Co (space group R-3m, no. 166) / PBEsol+SOC / net magnetic moment: 1.59 μB/atom; vs expt.: Co (P63/mmc): saturation moment per atom = 1.716 μB (extrapolated to 0 K)
CmS2 (space group P2_1/m, no. 11), +1.6% [001] uniaxial strain / PBEsol+D4 / net magnetic moment: 0.00 μB/atom
C12H24CuN10O8 (space group P-1) / r²SCAN+rVV10 / net magnetic moment: 0.02 μB/atom
NpHfSe4 (space group Imma) / r²SCAN+rVV10 / net magnetic moment: 0.00 μB/atom
Co2PtCu (space group Pmmm, no. 47) / DFT (LDA) / net magnetic moment: 0.90 μB/atom
SrAg3As2 (space group C2/m) / DFT (r2SCAN) / net magnetic moment: 0.00 μB/atom
Hf2MnCo5B2 (space group P4/mbm) / DFT (r2SCAN) (remark: the magnetic order is undecided) / net magnetic moment: 0.55 μB/atom
Y2Ti2O7 (space group C2/m, no. 12) / DFT-PBEsol / net magnetic moment: 0.00 μB/atom
Co4Pd (space group R-3m, no. 166), ferromagnetic order / DFT (LDA) / net magnetic moment: 1.39 μB/atom
ZnCrTiS4 (space group Imma) / DFT (r2SCAN) / net magnetic moment: 0.00 μB/atom
ScRu3Al2 (space group Cmmm, no. 65) / DFT (r2SCAN) (remark: the magnetic order is undecided) / net magnetic moment: 0.08 μB/atom
CsAgUS3 (space group Cmcm, no. 63) / r²SCAN+rVV10 / net magnetic moment: 0.33 μB/atom